{"compound": "orthorhombic CaVO3", "space_group": "Pnma", "method": "r2SCAN", "magnetic moment [μB/formula unit]": 1.0}
{"compound": "tetragonal K2RuTaO6", "space_group": "P4/mmm", "method": "r2SCAN", "magnetic moment [μB/formula unit]": 0.00}
{"compound": "KNaTiO3", "space_group": "C2/c", "method": "r2SCAN", "magnetic moment [μB/formula unit]": 0.00}
{"compound": "Bi2CdO4", "space_group": "C2/m", "method": "r2SCAN+rVV10", "magnetic moment [μB/formula unit]": 0.00}
{"compound": "L12 FePd3", "space_group": "Pm-3m", "method": "OFR2", "magnetic moment [μB/formula unit]": 4.33}
{"compound": "monoclinic VCrNi10", "space_group": "C2/m", "method": "N12", "remark": "another spin order may be lower", "magnetic moment [μB/formula unit]": 1.74}
{"compound": "monoclinic Na3YBr6", "space_group": "P21/c", "method": "r2SCAN+rVV10", "magnetic moment [μB/formula unit]": 0.00}
{"compound": "PtHfO4", "space_group": "Pnma", "method": "r2SCAN", "magnetic moment [μB/formula unit]": 0.00}
{"compound": "hexagonal TiMo2ReS8", "space_group": "P-6m2", "method": "LDA", "magnetic moment [μB/formula unit]": 0.01}
{"compound": "monoclinic Cu13Mg6Co3RhSb3O26", "space_group": "C2", "method": "r2SCAN+U", "magnetic moment [μB/formula unit]": 0.00}
{"compound": "rhombohedral Ti5GeN4", "space_group": "R-3m", "method": "r2SCAN", "magnetic moment [μB/formula unit]": 0.00}
{"compound": "monoclinic HfVO4", "space_group": "P21", "method": "PBEsol", "remark": "another spin order may be lower", "magnetic moment [μB/formula unit]": 1.00}
{"compound": "B20 CoSi", "space_group": "P213", "method": "r2SCAN-L", "magnetic moment [μB/formula unit]": 0.00}
{"compound": "Heusler Co2NbAl", "space_group": "Fm-3m", "method": "r2SCAN", "magnetic moment [μB/formula unit]": 2.0}
{"compound": "tetragonal Pt2AgGa", "space_group": "I4/mcm", "method": "r2SCAN", "magnetic moment [μB/formula unit]": 0.00}
{"compound": "orthorhombic Sc3CoPd2Ag3Zn3", "space_group": "Imm2", "method": "r2SCAN+rVV10", "remark": "another spin order may be lower", "magnetic moment [μB/formula unit]": 1.15}
{"compound": "tetragonal La2CoSiO6", "space_group": "P4/mmm", "method": "vdW-DF", "remark": "doubtful; another spin order may be lower", "magnetic moment [μB/formula unit]": 1.46}
{"compound": "rhombohedral NiRh4", "space_group": "R-3m", "method": "r2SCAN", "magnetic moment [μB/formula unit]": 1.18}
{"compound": "Zn2Fe3NiO8", "space_group": "R-3m", "method": "r2SCAN", "remark": "another spin order may be lower", "magnetic moment [μB/formula unit]": 16.00}
{"compound": "monoclinic MnSeO5", "space_group": "C2/c", "method": "HSE06", "remark": "other calculations of this phase find no net moment", "magnetic moment [μB/formula unit]": 3.00}
{"compound": "VFeSb", "space_group": "P63/mmc", "method": "PBEsol", "remark": "doubtful; other calculations of this phase find no net moment", "magnetic moment [μB/formula unit]": 0.54}
{"compound": "cubic GdIrH6", "space_group": "F-43m", "method": "HSE06", "magnetic moment [μB/formula unit]": 7.00}
{"compound": "rhombohedral UON", "space_group": "R-3m", "method": "PBEsol", "magnetic moment [μB/formula unit]": 1.00}
{"compound": "monoclinic LiScS2", "space_group": "C2", "method": "r2SCAN", "magnetic moment [μB/formula unit]": 0.00}
{"compound": "monoclinic VOF3", "space_group": "P21/c", "method": "r2SCAN+rVV10", "magnetic moment [μB/formula unit]": 0.00}
{"compound": "Ba4Au3Si20", "space_group": "Pm-3n", "method": "r2SCAN", "magnetic moment [μB/formula unit]": 0.00}
{"compound": "Ni3IrGe3Sb", "space_group": "Pm", "method": "r2SCAN", "magnetic moment [μB/formula unit]": 0.00}
{"compound": "Nb3Rh17", "space_group": "R-3m", "method": "PBE", "magnetic moment [μB/formula unit]": 0.00}
{"compound": "monoclinic La3SbSe3", "space_group": "C2", "method": "HSEsol", "magnetic moment [μB/formula unit]": 0.00}
{"compound": "tetragonal Ni8Cd", "space_group": "I4/mmm", "method": "WC", "remark": "another spin order may be lower", "magnetic moment [μB/formula unit]": 3.88}
{"compound": "inverse spinel CoGa2O4", "space_group": "Imma", "method": "BLYP", "remark": "in its own antiferromagnetic order", "magnetic moment [μB/formula unit]": 0.00}
{"compound": "triclinic TiBr3", "space_group": "P-1", "method": "LDA", "magnetic moment [μB/formula unit]": 1.0}